{"compound": "GaPd8Sb2", "space_group": "C2/m", "method": "DFT-r2SCAN", "number of 4d electrons per palladium atom in filled states": 9.4, "occupied Pd 4d band centre relative to E_F [eV]": -2.90, "number of 4s electrons per gallium atom in filled states": 1.2, "occupied Ga 4s band centre relative to E_F [eV]": -7.15, "number of 4p electrons per gallium atom in filled states": 2.1, "occupied Ga 4p band centre relative to E_F [eV]": -3.54}
{"compound": "CdSe (10-10) (P63mc)/CdTe (110) (F-43m) heterostructure", "method": "r2SCAN+rVV10 with HSE06 band edges", "valence band discontinuity ΔE_v (positive if higher in the film) [eV]": -0.442, "conduction band discontinuity ΔE_c (positive if higher in the film) [eV]": -0.276}
{"compound": "CdZnTeSe", "space_group": "Cc", "system": "at 300 K", "method": "r2SCAN+rVV10", "phonon frequency below which 50% of the heat is carried for a grain size of 100 nm [cm-1]": 38, "phonon frequency below which 90% of the heat is carried for a grain size of 100 nm [cm-1]": 100}
{"compound": "AmBi6O12", "space_group": "R-3", "method": "DFT-r2SCAN", "electron eff. mass (ab plane) [m_e]": 1.8, "electron mass parallel to the c-axis [m_e]": 13}
{"compound": "Ba2VN3", "space_group": "Cmce", "system": "Mo on V's site, in the growth that favours it most", "method": "r2SCAN with HSE06 band edges", "remark": "further charges may be stable", "charge-state +1 formation energy (E_F at the VB maximum) [eV]": -1.98}
{"compound": "SnGa4O8", "space_group": "C2/m", "method": "DFT-r2SCAN", "energy above the ground-state hull [meV per atom]": 10, "cohesive energy of the solid [eV atom⁻¹]": 4.90, "D_calc [g/cm³]": 5.81, "formation energy with SOC [eV atom⁻¹]": -2.025}
{"compound": "Hg2Mg2S3Se", "space_group": "P3m1", "method": "PBEsol+D3", "m_e* [m_e]": 0.10}
{"compound": "GaCdNaF6", "space_group": "P-31c", "method": "DFT-r2SCAN", "shortest Ga–F distance [Å]": 1.90, "shortest Na–F distance [Å]": 2.24, "shortest Cd–F distance [Å]": 2.25}
{"compound": "Al2CaSi2", "space_group": "P-3m1", "method": "DFT-r2SCAN", "shortest Al–Si distance [Å]": 2.50, "shortest Ca–Si distance [Å]": 3.04}
{"compound": "Hg2Mg3SSe4", "space_group": "R3m", "method": "PET-OMAD-S (machine-learned potential)", "single-crystal elastic constant C44 [GPa]": 11.94, "Hill-averaged Poisson ratio": 0.373, "polycrystalline longitudinal sound velocity [km s⁻¹]": 3.594, "aggregate shear-wave velocity V_S [km s⁻¹]": 1.618, "elastic-constant Debye temperature T_D [K]": 182.3}
{"compound": "AuRh2Mg3", "space_group": "P4/mmm", "method": "DFT-r2SCAN", "mean Bader basin volume V_Bader of Mg [Å³]": 5.3, "mean Bader basin volume V_Bader of Rh [Å³]": 25.2, "mean Bader basin volume V_Bader of Au [Å³]": 26.9}
{"compound": "YbSrSi4N7", "space_group": "P63mc", "method": "DFT-r2SCAN", "density of states effective mass for electrons [m_e]": 5.5, "effective density of states in the conduction band at room temperature [per cm³]": 3.3e+20, "gap to the next-higher conduction band in the same spin channel [eV]": 0.00, "energy offset to the CBM of the other spin channel [eV]": 3.07, "m_h [m_e]": 2.0, "density of states effective mass of holes [m_e]": 4.1}
{"compound": "SnPtNi", "space_group": "P21/m", "method": "DFT-r2SCAN", "J_s [T]": 0.013, "degree of spin polarisation at the Fermi energy [%]": -7}
{"compound": "SrCaY2Au4Zn4", "space_group": "C2/m", "system": "+2.4% biaxial strain in the (001) plane", "method": "DFT-PBEsol", "remark": "doubtful: the average over energy may be far from the value at the Fermi level itself, and can even change the other way", "electronic DOS in a window of about ±0.4 eV centered on the Fermi energy [states/eV per atom]": 0.621}
{"compound": "La3Si2N3O4", "space_group": "I-4m2", "system": "H_i^× center, 48-atom cell, from the pure elements", "method": "PET-OMAD-S (machine-learned potential)", "E_f [eV]": -0.18}
{"compound": "TbCsGeBr6", "space_group": "P312", "method": "r2SCAN+rVV10", "energy offset between the first and second valence bands [eV]": 0.94}